First-principles data

Formula; Symmetry; Case; Theory; Remark; Result
BaInMoF6; P-3; -; r2SCAN+U; has imaginary modes; "lowest phonon frequency ω_min (imaginary shown as negative) -28 cm^-1; maximum phonon frequency 501 cm^-1; highest LO phonon frequency at Γ 501 cm^-1"
O'3-NaNiO2; C2/m; -; B3LYP; -; total magnetic moment per atom 0.2 μB/atom
HfN6Nb4Ta; P-6m2, #187; -; r2SCAN+rVV10; doubtful: it includes the strain energy of another functional's geometry; formation enthalpy -1.5 eV/atom
ordered Hg0.25Zn0.75Se0.5Te0.5; R3m, #160; -; MACE-MPA-0 (machine-learned potential); -; softest optical mode frequency at q = 0 (negative if unstable) 25.09 cm^-1
Sr2Li2HfSe5; C2/m; -0.5% biaxial strain in the (001) plane; HSE06; -; "calculated Eg (direct) 1.870 eV; strain energy 0.364 meV per atom; average in-plane normal stress (+ tensile, − compressive) -0.477 GPa"
Ba2CuGaS4; P21/m, #11; -; r²SCAN; -; "centre of the most intense infrared absorption band 295 cm^-1; integrated intensity of the strongest infrared absorption band 554 km/mol; total intensity of the IR-active modes 2650 km/mol; highest polar longitudinal optical phonon frequency 383 cm^-1"
antiperovskite AlCSc3; Pm-3m, #221; electron carriers; HSE06 with spin–orbit coupling; -; "peak τ-scaled power factor σS²/τ at 300 K 3.4 ×10¹⁰ W/(m K² s); peak τ-scaled power factor σS²/τ at 600 K 9.0 ×10¹⁰ W/(m K² s); peak τ-scaled power factor σS²/τ at 900 K 18 ×10¹⁰ W/(m K² s)"
NaTi3Bi5; P6/mmm; -; r2SCAN+rVV10; -; "absorption cross section per unit volume of a small sphere in water from 400 to 700 nm 16 μm²/μm³; absorption cross section per unit volume of a small sphere in water from 700 to 1350 nm 6.7 μm²/μm³"
MoH5C9O3F3; P1, #1; -; r2SCAN+rVV10; -; conduction-band effective mass 24.00 m₀
La3GaC; C2/m; -; r²SCAN; -; "dNN(La–C) 2.60 Å; NN Ga–Ga separation 2.79 Å"
Ba2PBr; R-3m; -; r2SCAN+rVV10; -; formation enthalpy -1.9 eV/atom
GePtSe; Pca21, #29; selenium-site fluorine; r2SCAN with HSE06 band edges; further charges may be stable; "E(+/0) - E_VBM 0.85 eV; E_CBM - E(+/0) 0.01 eV"
CsGeP; P63mc, #186; -; r2SCAN+rVV10; -; "dNN(Ge–P) 2.47 Å; dNN(Cs–P) 3.45 Å"
CuGaS2 (110)/Lu2WO6 (001) stack; -; -; r2SCAN+rVV10; -; "work of separation 1.31 J m-2; minimum atom–atom distance between film and substrate 1.82 Å; dipole-induced potential shift at the interface 0.930 eV"
CoGa2Nb; P4/mmm, #123; uniaxially strained by -3% along [100]; r2SCAN+rVV10; -; total magnetic moment per atom 0.1 μB/atom
MnO3Si clinopyroxene; -; -; HSE06; -; calculated band gap 4.3 eV